First-principles data

According to r2SCAN shifted to the HSE06 gap, CaLa2ZrO6 (space group R3) has a n(0) of 1.98, a clamped-ion dielectric permittivity ε(∞) of 3.93, a real refractive index (589 nm) of 2.02, a birefringence Δn at long wavelengths of 0.048, a 589 nm birefringence of 0.051 and a ν_d of 40.

At the r2SCAN+rVV10 shifted to the HSE06 gap level, CsNaHfS3 (space group Cmcm) shows a n(0) of 2.11, a clamped-ion dielectric permittivity ε(∞) of 4.44, a real refractive index (589 nm) of 2.21, a birefringence Δn at long wavelengths of 0.117, a 589 nm birefringence of 0.165 and a ν_d of 13.

At the r2SCAN shifted to the HSE06 gap level, α-pentalithium aluminate shows a n(0) of 1.60, a clamped-ion dielectric permittivity ε(∞) of 2.56, a real refractive index (589 nm) of 1.62, a birefringence Δn at long wavelengths of 0.007, a 589 nm birefringence of 0.007 and a ν_d of 56.

At the r2SCAN shifted to the HSE06 gap level, Rb2KHfOF5 (space group I4mm) shows a n(0) of 1.50, a clamped-ion dielectric permittivity ε(∞) of 2.24, a real refractive index (589 nm) of 1.51, a birefringence Δn at long wavelengths of 0.062, a 589 nm birefringence of 0.066 and a ν_d of 70.

At the r2SCAN+U shifted to the HSE06 gap level, Ca2CrO4 (space group Pna21) shows a n(0) of 1.95, a clamped-ion dielectric permittivity ε(∞) of 3.80, a real refractive index (589 nm) of 2.00, a birefringence Δn at long wavelengths of 0.015, a 589 nm birefringence of 0.017 and a ν_d of 28.

According to r2SCAN shifted to the HSE06 gap, Hg2SiF8 (space group C2/m) has a n(0) of 1.59, a clamped-ion dielectric permittivity ε(∞) of 2.53, a real refractive index (589 nm) of 1.61, a birefringence Δn at long wavelengths of 0.089, a 589 nm birefringence of 0.101 and a ν_d of 41.

According to r2SCAN+rVV10 shifted to the HSE06 gap, K2TlAsCl6 (space group R3) has a n(0) of 1.99, a clamped-ion dielectric permittivity ε(∞) of 3.96, a real refractive index (589 nm) of 2.11, a birefringence Δn at long wavelengths of 0.017, a 589 nm birefringence of 0.022 and a ν_d of 8.8.

According to r2SCAN shifted to the HSE06 gap, Ca2SiS4 (calcium thiosilicate) (space group Ama2) has a n(0) of 2.17, a clamped-ion dielectric permittivity ε(∞) of 4.72, a real refractive index (589 nm) of 2.25, a birefringence Δn at long wavelengths of 0.039, a 589 nm birefringence of 0.043 and a ν_d of 22.

At the r2SCAN shifted to the HSE06 gap level, Mg5MnS6 (space group C2/m) shows a n(0) of 2.27, a clamped-ion dielectric permittivity ε(∞) of 5.17, a real refractive index (589 nm) of 2.35, a birefringence Δn at long wavelengths of 0.003, a 589 nm birefringence of 0.005 and a ν_d of 23.

According to r2SCAN shifted to the HSE06 gap, Cs2TlLuF6 (space group Fm-3m) has a n(0) of 1.59, a clamped-ion dielectric permittivity ε(∞) of 2.52, a real refractive index (589 nm) of 1.61, a ν_d of 47, a direct absorption edge (α = 1 μm⁻¹) of 6.30 eV and a calculated absorption onset energy minus bandgap of 0.28 eV.

At the r2SCAN+U shifted to the HSE06 gap level, RbCoRuF6 (space group P-1) shows a n(0) of 1.57, a clamped-ion dielectric permittivity ε(∞) of 2.47, a real refractive index (589 nm) of 1.60, a birefringence Δn at long wavelengths of 0.032, a 589 nm birefringence of 0.064 and a direct absorption edge (α = 1 μm⁻¹) of 2.59 eV.

According to r2SCAN+rVV10 shifted to the HSE06 gap, Cs2N2Te (space group R-3m) has a n(0) of 2.06, a clamped-ion dielectric permittivity ε(∞) of 4.25, a real refractive index (589 nm) of 2.40, a birefringence Δn at long wavelengths of 0.009, a 589 nm birefringence of 0.074 and a direct absorption edge (α = 1 μm⁻¹) of 2.47 eV.